We ran DFT (PBEsol) on orthorhombic BaMg (Imma) and found that its cell volume V (Z = 4) is 308.7 Å³.

When tetragonal RuCoPtSi6 (I4mm) is calculated with PET-OMat-S (machine-learned potential), the cell volume V (18 atoms) is 265.6 Å³.

We ran DFT-LDA on hexagonal BaPtP (P-6m2) and found that its cell volume V (3 atoms) is 69.09 Å³ and its volume per atom is 23.03 Å³.

We ran AM05 on monoclinic NaLiO2 (Cm) and found that its cell volume V is 85.46 Å³ and its number of atoms in the cell is 8.

When rhombohedral BaAl2ZrO6 (R32) is calculated with MACE-MPA-0 (machine-learned potential), the cell volume V (hexagonal axes) is 337.3 Å³ and the number of formula units Z is 3.

When Hf2TiRuN4 (Pmmm) is calculated with DFT (PBE), the cell volume V (8 atoms) is 86.75 Å³.

When Mg3Sc (P63/mmc) is calculated with DFT (PBEsol), the cell volume V is 179.2 Å³ and the number of atoms in the cell is 8.

When orthorhombic Rh2CdGe3 (Fmm2) is calculated with DFT (PBE), the cell volume V (Z = 4) is 408.9 Å³.

When GeSn5N8 (Pm) is calculated with MACE-MPA-0 (machine-learned potential), the cell volume V is 228.4 Å³ and the number of formula units Z is 1.

When CeGaO3 (Pm-3m) is calculated with PBEsol+D3, the cell volume V (Z = 1) is 57.69 Å³ and the volume per atom is 11.54 Å³.

We ran r2SCAN meta-GGA on tetragonal Ti2ReB2 (P4/mbm) and found that its cell volume V is 111.2 Å³ and its number of formula units Z is 2.

When monoclinic MnSnSe4 (P2/m) is calculated with r2SCAN+rVV10, the cell volume V is 144.6 Å³ and the number of atoms in the cell is 6.

When rhombohedral NiY2GeO6 (R-3) is calculated with r2SCAN meta-GGA, the cell volume V (hexagonal axes, 30 atoms) is 326.9 Å³.

When cubic Mg3ZnO4 (Pm-3m) is calculated with r2SCAN meta-GGA, the cell volume V is 75.29 Å³, the number of formula units Z is 1 and the volume per atom is 9.412 Å³.

We ran SevenNet-0 (machine-learned potential) on TaHfVN3 (P-6) and found that its cell volume V (Z = 1) is 68.10 Å³.

When orthorhombic ZnGa2SiO6 (Pbcm) is calculated with r2SCAN meta-GGA, the cell volume V (Z = 8) is 804.8 Å³.